Calculated properties

LaYV2O8 in I-4 by PET-OMAD-S (machine-learned potential) -> cell volume V (24 atoms) 300.5 Å³, volume per atom 12.52 Å³
Mg4ZnO5 in I4/m by r2SCAN+D3(BJ) -> cell volume V 184.9 Å³, number of formula units Z 2
Ba2Cu2BiAs in Pmma by r2SCAN -> cell volume V 336.8 Å³, number of atoms in the cell 12
Hf15ZrC8N8 in P1 by r2SCAN -> cell volume V (32 atoms) 386.9 Å³
TaGe2 in Pnma by PBEsol -> cell volume V (12 atoms) 199.5 Å³, volume per atom 16.63 Å³
Ga7AlN2Sb6 in R3m by PBEsol -> cell volume V (hexagonal axes) 1160 Å³, number of atoms in the cell 48
vanadium aluminium carbide in R3m by BEEF-vdW -> cell volume V (hexagonal axes, 12 atoms) 144.1 Å³, volume per atom 12.01 Å³
InAlTe2 in Pnma by PBEsol -> cell volume V 485.6 Å³, number of atoms in the cell 16
WRu2Zn in Fm-3m by PET-OMat-S (machine-learned potential) -> cell volume V (16 atoms) 229.7 Å³, volume per atom 14.36 Å³
Y4GaAu3 in Cm by PET-OMAD-S (machine-learned potential) -> cell volume V (Z = 2) 368.0 Å³
Ti3Ag4 in I4/mmm by MACE-MPA-0 (machine-learned potential) (remark: doubtful: it relaxed to a cell whose proportions differ from the given one's by over 8%) -> cell volume V 243.1 Å³, number of formula units Z 2, volume per atom 17.36 Å³
SrRu2As2 in I4/mmm by r2SCAN -> cell volume V 198.9 Å³, number of formula units Z 2
tellurium-I by LAK -> cell volume V (3 atoms) 127.1 Å³, volume per atom 42.36 Å³
Zn3SSe2 in Cc by PBEsol -> cell volume V 509.9 Å³, number of atoms in the cell 24
Ta3Ti3Ir2 in R32 by PBEsol -> cell volume V (hexagonal axes, Z = 3) 381.3 Å³
HfCu3 in Pm-3m by r2SCAN -> cell volume V (Z = 1) 57.60 Å³
Ga2PN in P-4m2 by LAK -> cell volume V (Z = 1) 64.03 Å³
Pt3Cu in Cmmm by LDA -> cell volume V (8 atoms) 111.1 Å³
YZnIn in C2/m by PET-OMAD-S (machine-learned potential) -> cell volume V (Z = 4) 260.6 Å³, volume per atom 21.71 Å³
La3FeSb in P4mm by PET-OMat-S (machine-learned potential) -> cell volume V (Z = 1) 145.2 Å³
ZnMn2SiS5 in C222 by r2SCAN+rVV10 -> cell volume V (Z = 12) 2241 Å³, volume per atom 20.75 Å³
hafnium monosulfide in P63mc by PBE -> cell volume V 83.03 Å³, number of atoms in the cell 4, volume per atom 20.76 Å³
Ba2ZnTeO6 in Fm-3m by PBEsol -> cell volume V 534.4 Å³, number of formula units Z 4
θ-dinickel silicide by PBEsol -> cell volume V 63.72 Å³, number of atoms in the cell 6, volume per atom 10.62 Å³